Computed values

When Sn replacing In (Sn<sub>In</sub>) in InAgTeSe (Cc) (defect formation energy minimized over growth conditions) is calculated with r2SCAN+rVV10 with HSE06 band edges, the formation energy ΔE<sub>f</sub> with the Fermi level at the center of the bandgap is 0.41 eV.